DFT results

Formula & Symmetry & Functional & Result \\
\hline
Ti$_{2}$CrCN$_{2}$ & Immm & MACE-MPA-0 (machine-learned potential) & unit cell volume (12 atoms) 110.0 Å³ \\
Pt$_{2}$CdGa & P4/mmm & HISS+SOC & conventional cell volume (4 atoms) 62.62 Å³; volume per atom 15.66 Å³ \\
ZrTi$_{3}$O$_{8}$ & C222 & GFN1-xTB (tight binding) & volume of the conventional unit cell (24 atoms) 259.8 Å³; volume per atom 10.83 Å³ \\
V$_{4}$N & Pm-3m & DFT-PBEsol & volume of the unit cell (5 atoms) 59.16 Å³ \\
Cd$_{3}$Mg$_{3}$SSe$_{5}$ & P3m1 & M06-SX & volume of the unit cell (Z = 1) 320.1 Å³; volume per atom 26.67 Å³ \\
SiO$_{2}$ (silica) & Cc & PBEsol+D3(BJ) & unit cell volume 314.2 Å³; number of atoms in the cell 24 \\
Ti2Si3C5 & R3m & DFT (LDA) & unit cell volume (hexagonal axes, 30 atoms) 333.9 Å³ \\
V$_{7}$Pd & I4/mmm & DFT-r2SCAN & cell volume V (Z = 2) 213.6 Å³; volume per atom 13.35 Å³ \\
Ru$_{2}$AgGa$_{4}$ & I4/mmm & HISS+SOC & volume of the conventional unit cell (14 atoms) 215.0 Å³ \\
α-TiAu & - & DFT-PBEsol & conventional cell volume (4 atoms) 65.58 Å³ \\
NiPt$_{2}$Cu & Pmmm & DFT-PBEsol & unit cell volume 52.25 Å³; number of atoms in the cell 4 \\
BaSrWO$_{5}$ & Pnma & DFT-r2SCAN & cell volume 461.4 Å³; number of formula units Z 4 \\
SrSnN$_{2}$ & R-3m & PBE0 & volume of the conventional unit cell (hexagonal axes, 12 atoms) 170.8 Å³ \\
W4S3Se5 & P3m1 & r2SCAN+D3(BJ) & volume of the unit cell 234.4 Å³; number of atoms in the cell 12; volume per atom 19.53 Å³ \\
Mg$_{2}$Co$_{2}$Al & Immm & DFT-r2SCAN & cell volume (10 atoms) 154.3 Å³ \\
Na$_{3}$Li$_{8}$CuAl$_{12}$O$_{24}$ & P1 & DFT-HSE06 & conventional cell volume 514.6 Å³; number of atoms in the cell 48 \\
ZrS$_{2}$ (zirconium disulfide) & Pca2$_{1}$ & DFT-r2SCAN & unit cell volume (Z = 4) 242.4 Å³; volume per atom 20.20 Å³ \\
SbSe & Imm2 & r2SCAN+D3(BJ) & volume of the unit cell 233.0 Å³; number of atoms in the cell 8; volume per atom 29.13 Å³ \\
NaHgBS$_{3}$ & P-6c2 & r2SCAN+rVV10 & conventional cell volume 265.0 Å³; number of atoms in the cell 12 \\
ZrIrCuZn & I-4m2 & r2SCAN+D3(BJ) & unit cell volume (Z = 2) 120.3 Å³; volume per atom 15.04 Å³ \\
LiAlSiSe$_{4}$ & I-4 & AM05 & unit-cell volume (14 atoms) 338.7 Å³ \\
Li$_{2}$SnF$_{6}$ (lithium hexafluorostannate) & P321 & DFT-r2SCAN & volume of the conventional unit cell 304.6 Å³; number of formula units Z 3; volume per atom 11.28 Å³ \\
NiPd5 & Cmmm & DFT-r2SCAN & volume of the conventional unit cell (Z = 2) 173.0 Å³; volume per atom 14.42 Å³ \\
K$_{2}$TeO$_{3}$ (potassium tellurite) & P-3 & MACE-MPA-0 (machine-learned potential) & volume of the conventional unit cell 253.5 Å³; number of atoms in the cell 12; volume per atom 21.13 Å³ \\